* rubidium lithium ruthenium bromide (Rb<sub>2</sub>LiRuBr<sub>6</sub>) [C2/m, No. 12]: r²SCAN+rVV10 mean atoms-in-molecules (AIM) basin volume for Rb 28.9 Å³, mean atoms-in-molecules (AIM) basin volume for Li 3.6 Å³, mean atoms-in-molecules (AIM) basin volume for Ru 14.7 Å³, mean atoms-in-molecules (AIM) basin volume for Br 35.4 Å³
* ordered Sr<sub>0.5</sub>Ca<sub>0.5</sub>Sn<sub>3</sub> [P-6m2, No. 187]: r2SCAN DOS at the Fermi level 0.44 per eV per atom
* gallium aluminum oxide (GaAlO<sub>3</sub>) [R32, No. 155], aluminum-on-gallium antisite defect (Al<sub>Ga</sub>), at the chemical potential limit most favorable to the defect: r²SCAN with HSE06 band edges (remark: Its formation energy is below zero at every Fermi level, so either the crystal takes up this defect in bulk, or a competing phase that would limit it isn't listed) defect formation energy of the 0 charge state for E<sub>F</sub> at the valence band edge -0.14 eV
* P21/m ZrS3(001) on R-3m Bi2Te2S(0001), fit 2: r²SCAN+rVV10 work of interfacial separation 0.295 J m-2, d<sub>min</sub> (film–substrate) 3.73 Å, dipole-induced potential shift at the interface -0.0229 eV
* Ho(SeO<sub>3</sub>)Cl [Pnma, No. 62]: r²SCAN shifted to the HSE06 gap zero-frequency electronic refractive index 1.79, electronic part of the relative permittivity (ε<sub>el</sub>) 3.20, refractive index n (λ = 589 nm) 1.82, long-wavelength refractive-index anisotropy 0.093, Δn at 589 nm 0.101, V<sub>d</sub> 42
* Sb (0001) on a cubic perovskite-structured KMgF<sub>3</sub> (110) substrate: r²SCAN+rVV10 (remark: this method failed a lab check: a work of adhesion's change between two substrates) work of separation (WoS) 0.24 J m-2, effective work of adhesion min(W<sub>sep</sub>, 2γ_metal) 0.24 J m-2, contact angle θ 101 deg
* Ti<sub>3</sub>C<sub>2</sub>N [Immm, No. 71]: r2SCAN one-dimensional rms displacement of Ti atoms at 0 K 0.036 Å, one-dimensional rms displacement of C atoms at 0 K 0.049 Å, one-dimensional rms displacement of N atoms at 0 K 0.049 Å
* Ag<sub>2</sub>HgGeSSe<sub>3</sub> [Cm, No. 8], +1% isotropic strain within the (001) plane: HSE06 computed E<sub>g</sub> 0.72 eV
* lithium lanthanum technetium oxide (LiLa<sub>2</sub>TcO<sub>6</sub>) [P2<sub>1</sub>/c, No. 14]: r2SCAN μ_0M_s 0.19 T
* BaY<sub>2</sub>Ge<sub>3</sub>O<sub>10</sub> [P2<sub>1</sub>/m, No. 11], 600 K: r2SCAN cubic force at classical thermal amplitudes (% of harmonic) 22, 100 × τ<sub>4ph</sub>⁻¹/τ<sub>total</sub>⁻¹ for heat-carrying modes 17, off-diagonal contribution to lattice thermal conductivity in percent 35
* Gd<sub>4</sub>B<sub>3</sub>C<sub>4</sub> (1 1 -1) surface [P2/m, No. 10], GdBC-terminated, with Gd<sub>2</sub>BC<sub>2</sub> beneath: r2SCAN mean of the two principal surface stresses (tension positive) 1.4 N/m
* BaSrFe2O6 [P4/mmm]: r²SCAN+U real permittivity ε′ at 633 nm 3.7, imaginary permittivity ε″ at 633 nm 5.3
* LaNiAs2 [P4/nmm]: r2SCAN enthalpy of formation -1.00 eV per atom
* ordered Hg<sub>0.75</sub>Mg<sub>0.25</sub>Se [R3m, No. 160]: PBEsol C44 12.24 GPa, Hill-averaged Poisson ratio 0.371, longitudinal wave velocity of the polycrystalline aggregate 3.149 km s⁻¹, speed of sound (shear waves, polycrystal) 1.427 km s⁻¹, Debye temperature (elastic) 157.4 K
* Ca3BN3 [P63/m]: HSE06 net magnetic moment μ 0.00 μB per atom
* C<sub>12</sub>H<sub>16</sub>Cl<sub>2</sub>CuN<sub>4</sub>O<sub>4</sub> [P2<sub>1</sub>/c, No. 14]: HSE06 computed minimum direct band gap 4.24 eV
* CeAg3Br8 [R-3m]: r²SCAN+rVV10 DOS-weighted average of E − E<sub>F</sub> over occupied Br 4p states -2.42 eV
* CuIBr5 [P-1]: r²SCAN+rVV10 mean atoms-in-molecules (AIM) basin volume for Cu 12.4 Å³, mean atoms-in-molecules (AIM) basin volume for I 29.2 Å³, mean atoms-in-molecules (AIM) basin volume for Br 35.3 Å³
* FrMnFeF6 [Imma]: r²SCAN+U principal component of the electric field gradient at the francium site 1.74 ×10²¹ V/m², EFG asymmetry (Fr) 0.67, principal component of the electric field gradient at the manganese site -2.90 ×10²¹ V/m², EFG asymmetry (Mn) 0.33, modulus of the manganese nuclear quadrupole coupling e²Qq/h 23.2 MHz, highest-frequency Mn NQR line 6.81 MHz
* scandium indium oxide (Sc<sub>3</sub>InO<sub>6</sub>) [R-3, No. 148], lead at the scandium position (Pb<sub>Sc</sub>) (site 1 of 2), 1 out of 12: MS2 net spin magnetic moment per cell 1 μ_B, maximum site-projected spin moment 0.276 μ_B
* antiperovskite Ti3InC [Pm-3m]: r2SCAN 11 component of the elastic stiffness tensor in Voigt notation 310 GPa, 12 component of the elastic stiffness tensor in Voigt notation 80.7 GPa, 44 component of the elastic stiffness tensor in Voigt notation 88.7 GPa
* copper technetium oxide (CuTcO<sub>4</sub>) [Cmcm, No. 63]: r2SCAN shortest Tc–O bond length 1.73 Å, shortest Cu–O bond length 1.94 Å
* PtAu<sub>2</sub>Zn<sub>3</sub> intermetallic [P4/mmm, No. 123]: r²SCAN+SOC atomic volume 15.1 Å³/atom
* Nd<sub>3</sub>N<sub>2</sub>SeBr [Pnma, No. 62]: r²SCAN+rVV10 b-axis hole mass m<sub>h</sub>,b 0.86 m_e, effective mass of holes in the c direction 7.1 m_e, m*<sub>h</sub>,a 7.7 m_e